DFT results

When Ho4Rh7Ge6 [Im-3m] is calculated with r²SCAN, the lightness (L*) is 79, the CIELAB a* is -2, the b* coordinate in CIELAB colour space is 9 and the colour coordinate C* (CIELAB) is 9.
When Ca$_{2}$NiGa$_{7}$ [P$\bar{4}$m2] is calculated with r²SCAN, the lightness (L*) is 82, the CIELAB a* is -2, the b* coordinate in CIELAB colour space is 1 and the colour coordinate C* (CIELAB) is 2.
When BaNiIn$_{3}$ [I4mm] is calculated with r²SCAN, the lightness (L*) is 77, the CIELAB a* is 2, the b* coordinate in CIELAB colour space is 0.00 and the colour coordinate C* (CIELAB) is 2.
When RhTi$_{3}$S$_{6}$ [R$\bar{3}$] is calculated with r²SCAN, the lightness (L*) is 67, the CIELAB a* is 7, the b* coordinate in CIELAB colour space is 3 and the colour coordinate C* (CIELAB) is 8.
When Ba2Ag3AuIn4 [P-4m2] is calculated with r²SCAN, the lightness (L*) is 86, the CIELAB a* is -1, the b* coordinate in CIELAB colour space is 12 and the colour coordinate C* (CIELAB) is 12.
We ran r²SCAN on La$_{2}$Ir$_{3}$CuSb$_{4}$ [P$\bar{4}$m2] and found that its lightness (L*) is 69, its CIELAB a* is 1, its b* coordinate in CIELAB colour space is -2 and its colour coordinate C* (CIELAB) is 2.
We ran r²SCAN on Sr$_{2}$Ca$_{6}$P [Fm$\bar{3}$m] and found that its lightness (L*) is 74, its CIELAB a* is -3, its b* coordinate in CIELAB colour space is 17 and its colour coordinate C* (CIELAB) is 17.
We ran r²SCAN on Ca$_{2}$Ag$_{3}$Al$_{5}$ [Ibam] and found that its lightness (L*) is 79, its CIELAB a* is 3, its b* coordinate in CIELAB colour space is 8 and its colour coordinate C* (CIELAB) is 9.
We ran r²SCAN on Hf4ZnGeC2 [P-6m2] and found that its lightness (L*) is 76, its CIELAB a* is 0.00, its b* coordinate in CIELAB colour space is 5 and its colour coordinate C* (CIELAB) is 5.
We ran r²SCAN on AgSeF$_{6}$ [Fm$\bar{3}$m] and found that its lightness (L*) is 73, its CIELAB a* is 30, its b* coordinate in CIELAB colour space is 113 and its colour coordinate C* (CIELAB) is 117.
When Sn$_{4}$Sb$_{2}$P [R$\bar{3}$m] is calculated with r2SCAN+rVV10, the lightness (L*) is 91, the CIELAB a* is -1, the b* coordinate in CIELAB colour space is -1 and the colour coordinate C* (CIELAB) is 1.
We ran r²SCAN on NbW3Be8 [P3m1] and found that its lightness (L*) is 80, its CIELAB a* is 1, its b* coordinate in CIELAB colour space is 2 and its colour coordinate C* (CIELAB) is 2.
We ran r²SCAN on LaPd$_{4}$In$_{3}$ [R$\bar{3}$m] and found that its lightness (L*) is 78, its CIELAB a* is 8, its b* coordinate in CIELAB colour space is 15 and its colour coordinate C* (CIELAB) is 17.
When La$_{3}$ThN$_{4}$ [Cmmm] is calculated with r²SCAN, the lightness (L*) is 51, the CIELAB a* is -3, the b* coordinate in CIELAB colour space is -2 and the colour coordinate C* (CIELAB) is 4.
We ran r²SCAN on VFeNiSi [F$\bar{4}$3m] and found that its lightness (L*) is 76, its CIELAB a* is -2, its b* coordinate in CIELAB colour space is -3 and its colour coordinate C* (CIELAB) is 3.
We ran r²SCAN on PbTaSe$_{2}$ [P$\bar{6}$m2] and found that its lightness (L*) is 67, its CIELAB a* is 4, its b* coordinate in CIELAB colour space is -2 and its colour coordinate C* (CIELAB) is 5.